With PBE+D3(BJ), we obtain for MgGeN2 (space group R3m) a cell volume V (hexagonal axes, 12 atoms) of 147.2 Å³.